crystal, space group, case, method, c [Å], theoretical density [g/cc], mean nearest-neighbour distance [Å], shortest Cu–neighbor distance in the first coordination shell [Å], longest Cu–X distance (X = first-shell neighbor) [Å], ε_zz (z normal to the (10-10) plane) [%]
Ga3Cu2La, "P6/mmm, No. 191", "(10-10) biaxial strain, ε = +0.8%", DFT (r2SCAN), 4.136, 7.540, 2.673, 2.575, 2.598, -0.619